Formula  Space group  System  Functional  Average electron effective mass [m0]
tetragonal Zr3GeO8  I-42m  P = 4.5 GPa  WC  1.22